crystal, symmetry, case, theory, lowest energy change on exchanging the positions of two dissimilar atoms [eV]
Co3Mn2Si, P6_3/mmc, elements: metals, r²SCAN, 0.11